DFT results

Calculations on BiY3 (P42/n) with r2SCAN+rVV10 yield a formation energy relative to the convex hull of 24 meV/atom, an energy of cohesion of 4.46 eV per atom, a N(E_F) of 0.75 per eV per atom, a bare electronic specific heat coefficient γ of 7.08 mJ/(mol K²), a ρ_calc of 6.40 g/cm^3 and a formation energy per atom including spin-orbit coupling of -0.550 eV per atom. With DFT (r2SCAN), we obtain for Mg3Rh4Ge (R-3m) a formation energy relative to the convex hull of 0.0 meV/atom, an energy of cohesion of 4.47 eV per atom, a N(E_F) of 0.29 per eV per atom, a bare electronic specific heat coefficient γ of 5.52 mJ/(mol K²) and a ρ_calc of 8.12 g/cm^3.